1. amorphous TeO2, Cl on O's site, mean over sites: hybrid DFT (HSE06) (remark: this method missed its lab check; a learned potential made the glass) vertical level above valence band (charge 0 to +1) 0.67 eV, vertical level below conduction band (charge 0 to +1) 3.23 eV, vertical level above valence band (charge 0 to -1) 3.19 eV, vertical level below conduction band (charge 0 to -1) 0.71 eV
2. Ag1 Fe1 Pt2 (space group P4/mmm, tetragonal), with the lattice vectors of FePt2Zn: DFT (PBEsol) orbital moment of the most magnetic element 0.049 μB
3. Ca1 Fe1 Mn2 O10 Sr3 (space group I4mm, tetragonal): r2SCAN+U resistivity times mean free path along worst axis 716 ×10⁻¹⁶ Ω m², spin polarisation of current 100 %
4. Al6 Ti1 Zn1 (space group P4/mmm, tetragonal): DFT (r2SCAN) volume 15.8 Å³ per atom
5. Rh2 Ru1 Ta1 (space group P4/mmm, tetragonal): DFT (LDA) theoretical band gap 0.00 eV
6. Ba1 Gd2 Te3 (space group C2/m, monoclinic): HISS theoretical band gap 0.00 eV
7. Ge1 Nb1 Ni1 (space group I4/mmm, tetragonal): DFT (r2SCAN) quadrupole coupling size (Ni) 10.6 MHz, highest NQR line (Ni) 5.52 MHz, field gradient Vzz (Ge) 1.35 ×10²¹ V/m², field gradient's asymmetry (Ge) 0.00, quadrupole coupling size (Ge) 6.38 MHz, highest NQR line (Ge) 1.06 MHz
8. Co2 Pt1 Sc1 (space group P4mm, tetragonal): DFT (r2SCAN) volume 14.4 Å³ per atom
9. TiSi deposited on Si (110): r2SCAN with HSE06 band edges electron barrier 0.407 eV, hole barrier 0.712 eV
10. Co2 Fe2 Pd3 (space group R3m, rhombohedral), +0.8% equibiaxial strain in (0001): PBEsol+DMFT largest lasting moment of a d shell in the paramagnet 2.581 μB, largest instantaneous moment of a d shell 2.814 μB
11. Ag2 Hg1 S1 Se3 Sn1 (space group Cm, monoclinic): r2SCAN + SOC (remark: The undoped crystal's own electrons and holes change the coefficient by 10 μV/K or more up to 10¹⁸ per cm³ at 300 K, up to 10¹⁹ at 600 K and up to 10²⁰ at 900 K, and the second set's often at heavier doping and lower temperature too. Those values, of which some even have their sign reversed, hang on the gap, and on giving electrons and holes the same relaxation time. r2SCAN usually makes a gap too narrow. HSE06 gives these bands a gap of 0.57 eV) undoped Seebeck coefficient (third, 300 K) -165 μV/K, undoped Seebeck coefficient (third, 600 K) -96 μV/K, undoped Seebeck coefficient (third, 900 K) -77 μV/K
12. Ca1 Mg1 P2 Sr1 (space group Cmc21, orthorhombic), holes: HSE06 + SOC highest power factor over relaxation time (with a coefficient of at least 100 microvolt per K, 300 K) 4.1 ×10¹⁰ W/(m K² s), highest power factor over relaxation time (with a coefficient of at least 100 microvolt per K, 600 K) 14 ×10¹⁰ W/(m K² s)